Compound	Functional	Remark	Result
cubic Pt(100)/tetragonal IrO₂(110)	r²SCAN+rVV10	-	work of separation per unit area 2.40 J m-2; shortest nearest-neighbour distance across the interface 1.98 angstrom; contact potential across the interface -0.226 eV
Pnnm InS(101) on R-3m B6As(01-12)	r²SCAN+rVV10	-	work of separation per unit area 1.93 J m-2; shortest nearest-neighbour distance across the interface 1.90 angstrom; dipole-induced potential shift at the interface -0.45 eV
cubic SrPd₂(100)/cubic SrTiO₃(100)	r²SCAN+rVV10	this method failed a lab check: work of separation	work of separation per unit area 1.67 J m-2
trigonal IrGe₄(101̄1)/cubic ZrN(100)	r²SCAN+rVV10	-	work of separation per unit area 1.93 J m-2; shortest nearest-neighbour distance across the interface 2.51 angstrom; contact potential across the interface 2.53 eV
hexagonal NbN(101̄0)/orthorhombic NiSi(111)	r²SCAN+rVV10	-	work of separation per unit area 2.44 J m-2; shortest nearest-neighbour distance across the interface 1.77 angstrom; contact potential across the interface 1.08 eV
cubic Fe(110)/cubic Fe₃Al(110)	r²SCAN+rVV10	-	work of separation per unit area 5.40 J m-2; shortest nearest-neighbour distance across the interface 2.41 angstrom; contact potential across the interface 0.144 eV
Bi(0001)–CoSi₂(110) interface	r²SCAN+rVV10	-	interface separation energy 1.11 J m-2; work of adhesion (limited to the metal's work of cohesion) 0.62 J m-2; Young–Dupré contact angle 0 degrees; interfacial spacing d 2.36 angstrom
NiAl(110)–Ti-terminated Ti₂SnC(0001) interface	r²SCAN+rVV10	-	interface separation energy 4.04 J m-2; work of adhesion (limited to the metal's work of cohesion) 4.00 J m-2; Young–Dupré contact angle 0 degrees; interfacial spacing d 2.30 angstrom